GaInMnO₄ (Imma) | r²SCAN+U and HSE06 | electronic part of the relative permittivity (εel): 4.00 | vibrational part of the static dielectric constant: 6.94 | refractive index n: 2.00 | birefringence δ: 0.040 | sub-gap reflectivity R: 0.111 | electronic polarizability αe: 9.88 Å³ per formula unit
InAuCuTi (F-43m) | r2SCAN meta-GGA | bare plasma frequency ωpl: 3.65 eV | square root of the mean-square Fermi velocity: 4.44 ×10⁵ m/s | bulk resistivity × electron mean free path: 17.2 ×10⁻¹⁶ Ω m²